{"formula": "tetragonal LaCoNiAs2", "sg": "P4/nmm, no. 129", "case": "(112) slab, without spin polarization", "xc": "DFT-r2SCAN", "specific surface energy [J/m2]": 1.1}